DFT results

* MgScGaO$_4$ [Imma, no. 74]: r2SCAN quadrupole coupling size (Sc) 6.40 MHz, highest NQR line (Sc) 1.26 MHz, field gradient Vzz (Ga) -1.98 ×10²¹ V/m², field gradient's asymmetry (Ga) 0.77, quadrupole coupling size (Ga) 8.17 MHz, highest NQR line (Ga) 4.47 MHz
* SrZrO3 [Pnma]: r2SCAN quadrupole coupling size (Zr) 5.19 MHz, highest NQR line (Zr) 1.51 MHz
* HfMoIr$_6$ [P4/mmm, no. 123]: r2SCAN quadrupole coupling size (Mo) 0.558 MHz, highest NQR line (Mo) 0.167 MHz
* Sr$_3$GaBi [C2/m, no. 12]: r2SCAN+rVV10 quadrupole coupling size (Bi) 168 MHz, highest NQR line (Bi) 27.4 MHz
* C12H9ClN2O [P-1]: r2SCAN+rVV10 quadrupole coupling size (Cl) 67.8 MHz, highest NQR line (Cl) 33.9 MHz
* NiRhGaAl [Pmmm, no. 47]: r2SCAN quadrupole coupling size (Al) 3.77 MHz, highest NQR line (Al) 1.03 MHz
* Sc$_2$Ni$_3$Si [R$\bar{3}$m, no. 166]: r2SCAN quadrupole coupling size (Ni) 4.92 MHz, highest NQR line (Ni) 2.64 MHz, field gradient Vzz (Si) -0.12 ×10²¹ V/m², field gradient's asymmetry (Si) 0.00
* Na$_3$Sr$_3$AlSb$_4$ [P6$_3$mc, no. 186]: r2SCAN+rVV10 quadrupole coupling size (Sr) 15.7 MHz, highest NQR line (Sr) 2.39 MHz, field gradient Vzz (Al) 1.11 ×10²¹ V/m², field gradient's asymmetry (Al) 0.00, quadrupole coupling size (Al) 3.94 MHz, highest NQR line (Al) 1.18 MHz
* Sr$_2$Pd$_6$SnB [R$\bar{3}$m, no. 166]: r2SCAN quadrupole coupling size (B) 0.084 MHz, highest NQR line (B) 0.042 MHz
* Ba2CaCr2O6 [I4/mmm]: r2SCAN+U quadrupole coupling size (Ca) 1.04 MHz, highest NQR line (Ca) 0.223 MHz, field gradient Vzz (Cr) 6.77 ×10²¹ V/m², field gradient's asymmetry (Cr) 0.00, quadrupole coupling size (Cr) 24.6 MHz, highest NQR line (Cr) 12.3 MHz
* ordered Sc$_2$BiSb$_{0.5}$As$_{0.5}$ [P2/m, no. 10]: r2SCAN+rVV10 quadrupole coupling size (As) 3.93 MHz, highest NQR line (As) 2.14 MHz
* BaCrIO$_6$ [P312, no. 149]: r2SCAN quadrupole coupling size (Cr) 5.87 MHz, highest NQR line (Cr) 2.94 MHz, field gradient Vzz (I) 2.96 ×10²¹ V/m², field gradient's asymmetry (I) 0.12, quadrupole coupling size (I) 49.2 MHz, highest NQR line (I) 14.7 MHz
* Ti4PdCu [P4/mmm]: r2SCAN quadrupole coupling size (Cu) 25.3 MHz, highest NQR line (Cu) 12.7 MHz
* AcAgOSe [P4/nmm, no. 129]: r2SCAN quadrupole coupling size (O) 0.246 MHz, highest NQR line (O) 0.074 MHz, field gradient Vzz (Se) 6.85 ×10²¹ V/m², field gradient's asymmetry (Se) 0.00
* SrGa$_2$As$_2$O$_7$ [R32, no. 155]: r2SCAN quadrupole coupling size (Ga) 16.3 MHz, highest NQR line (Ga) 8.14 MHz, field gradient Vzz (As) -25.9 ×10²¹ V/m², field gradient's asymmetry (As) 0.00, quadrupole coupling size (As) 195 MHz, highest NQR line (As) 97.3 MHz
* Rb3ZnMn2F9 [P-3m1]: r2SCAN+U quadrupole coupling size (Mn) 0.593 MHz, highest NQR line (Mn) 0.178 MHz
* LaAuGe [P6$_3$mc, no. 186]: r2SCAN quadrupole coupling size (Ge) 23.1 MHz, highest NQR line (Ge) 3.85 MHz
* SrEuGeSe$_4$ [Ama2, no. 40]: r2SCAN+rVV10 quadrupole coupling size (Eu) 305 MHz, highest NQR line (Eu) 91.1 MHz, field gradient Vzz (Ge) 1.39 ×10²¹ V/m², field gradient's asymmetry (Ge) 0.56, quadrupole coupling size (Ge) 6.61 MHz, highest NQR line (Ge) 1.07 MHz
* TaCo$_2$Ru [P4/mmm, no. 123]: r2SCAN quadrupole coupling size (Co) 16.7 MHz, highest NQR line (Co) 3.55 MHz, field gradient Vzz (Ru) -0.99 ×10²¹ V/m², field gradient's asymmetry (Ru) 0.00, quadrupole coupling size (Ru) 11.1 MHz, highest NQR line (Ru) 3.32 MHz
* C$_{19}$H$_{11}$Br$_2$NO [P$\bar{1}$, no. 2]: r2SCAN+rVV10 quadrupole coupling size (N) 3.71 MHz, highest NQR line (N) 2.85 MHz
* Zr2ZnAl3 [R-3m]: r2SCAN quadrupole coupling size (Zn) 5.88 MHz, highest NQR line (Zn) 1.77 MHz, field gradient Vzz (Al) 1.05 ×10²¹ V/m², field gradient's asymmetry (Al) 0.22, quadrupole coupling size (Al) 3.71 MHz, highest NQR line (Al) 1.10 MHz
* Sc$_2$AsS [P6$_3$/mmc, no. 194]: r2SCAN quadrupole coupling size (As) 12.8 MHz, highest NQR line (As) 6.39 MHz, field gradient Vzz (S) -0.05 ×10²¹ V/m², field gradient's asymmetry (S) 0.00, quadrupole coupling size (S) 0.085 MHz, highest NQR line (S) 0.043 MHz
* NiRuIr$_2$ [P4/mmm, no. 123]: r2SCAN quadrupole coupling size (Ru) 15.7 MHz, highest NQR line (Ru) 4.70 MHz
* BaCaAuSi$_3$ [Fmmm, no. 69]: r2SCAN quadrupole coupling size (Ca) 0.599 MHz, highest NQR line (Ca) 0.128 MHz